Calculated properties

PET-OMAD-S (machine-learned potential) predicts that indium aluminum phosphide (In$_2$AlP$_3$) (#156) has a volume of the conventional unit cell (12 atoms) of 284.1 Å³ and a volume per atom of 23.67 Å³.

LDA gives lead zinc selenide (PbZn$_3$Se$_4$) (#160) a volume of the conventional unit cell (hexagonal axes, 24 atoms) of 594.0 Å³.

r2SCAN gives BBe$_2$F$_2$O$_3$Rb (#167) a volume of the conventional unit cell (hexagonal axes) of 675.5 Å³, a number of atoms in the cell of 54 and a volume per atom of 12.51 Å³.

r2SCAN predicts that V3Re7 (P3m1) has a volume of the conventional unit cell (Z = 1) of 144.6 Å³.

MACE-MPA-0 (machine-learned potential) gives MgCd4O5 (I4/m) a volume of the conventional unit cell of 257.1 Å³, a number of formula units Z of 2 and a volume per atom of 12.85 Å³.

rVV10 gives ZrMoSe4 (Cm) a volume of the conventional unit cell of 278.2 Å³ and a number of atoms in the cell of 12.

PBEsol gives intermetallic PdAg$_2$ (#139) a volume of the conventional unit cell of 95.32 Å³ and a number of formula units Z of 2.

r2SCAN predicts that C$_2$GePb$_3$ (#156) has a volume of the conventional unit cell of 137.1 Å³ and a number of formula units Z of 1.